First-principles data

r2SCAN+U predicts that LiZnVF6 [P321] has a unit cell volume of 287.8 Å³, a number of atoms in the cell of 27 and a volume per atom of 10.66 Å³.
PBEsol gives Cu₃Ti [P4/mmm, no. 123] a unit cell volume (4 atoms) of 51.33 Å³.
PBEsol gives Al₂FeLaNi [P4/nmm, no. 129] a unit cell volume (Z = 2) of 171.6 Å³.
PET-MAD-S 1.6 (machine-learned potential) gives zinc-blende BP a unit cell volume of 93.62 Å³, a number of formula units Z of 4 and a volume per atom of 11.70 Å³.
r2SCAN+rVV10 gives LaMo₄NO₁₅Pb₃ [P1, no. 1] a unit cell volume (24 atoms) of 349.7 Å³ and a volume per atom of 14.57 Å³.
r2SCAN predicts that PtSi₂Y₂ [P6₃/mmc, no. 194] has a unit cell volume of 212.2 Å³ and a number of atoms in the cell of 10.
MACE-MPA-0 (machine-learned potential) gives BrClTl₂ [P4/mmm, no. 123] a unit cell volume of 126.8 Å³, a number of atoms in the cell of 4 and a volume per atom of 31.70 Å³.
BEEF-vdW predicts that MgO₄Sc₂ [Imma, no. 74] has a unit cell volume (Z = 4) of 340.7 Å³.
r2SCAN+U predicts that Rb2NiPtF6 [P4/mmm] has a unit cell volume of 152.1 Å³ and a number of formula units Z of 1.
rev-vdW-DF2 gives S₃SeWZr [P3m1, no. 156] a unit cell volume of 124.8 Å³, a number of formula units Z of 1 and a volume per atom of 20.80 Å³.
r2SCAN predicts that Ba₂BiO₆Sc [Fm3̄m, no. 225] has a unit cell volume (40 atoms) of 589.2 Å³ and a volume per atom of 14.73 Å³.
MS-PBEl predicts that AuCaLa₂ [R3̄m, no. 166] has a unit cell volume (hexagonal axes) of 454.4 Å³, a number of atoms in the cell of 12 and a volume per atom of 37.87 Å³.
SOGGA gives LaO₄Ta [P2/c, no. 13] a unit cell volume (12 atoms) of 161.6 Å³ and a volume per atom of 13.47 Å³.
PET-OMat-S (machine-learned potential) predicts that Co₂NiPd₃ [P3m1, no. 156] has a unit cell volume of 79.54 Å³, a number of atoms in the cell of 6 and a volume per atom of 13.26 Å³.
PW91 gives AlGa₂N₃ [P3m1, no. 156] a unit cell volume of 69.80 Å³ and a number of formula units Z of 1.
PET-OMat-S (machine-learned potential) gives KNaPb2Br6 [R3] a unit cell volume (hexagonal axes) of 1121 Å³, a number of formula units Z of 3 and a volume per atom of 37.36 Å³.
revTPSS predicts that Ti2TaSi2 [P4/mbm] has a unit cell volume of 149.5 Å³ and a number of atoms in the cell of 10.
WC predicts that NaLiTiF6 [P312] has a unit cell volume (9 atoms) of 105.5 Å³.
MACE-MPA-0 (machine-learned potential) predicts that InPd [P3̄m1, no. 164] has a unit cell volume of 79.99 Å³, a number of formula units Z of 2 and a volume per atom of 20.00 Å³.
r2SCAN gives HgY [Pm3̄m, no. 221] a unit cell volume of 51.07 Å³ and a number of formula units Z of 1.
PBEsol predicts that Al₃Co [R3̄m, no. 166] has a unit cell volume (hexagonal axes) of 168.4 Å³ and a number of formula units Z of 3.
r2SCAN-L predicts that chalcopyrite CuGaS₂ [I4̄2d, no. 122] has a unit cell volume (Z = 4) of 300.8 Å³.
r2SCAN predicts that F₃MgRb [P6₃/mmc, no. 194] has a unit cell volume of 158.7 Å³, a number of atoms in the cell of 10 and a volume per atom of 15.87 Å³.
r2SCAN gives B₆Ta₂Ti [P6/mmm, no. 191] a unit cell volume (Z = 1) of 80.19 Å³.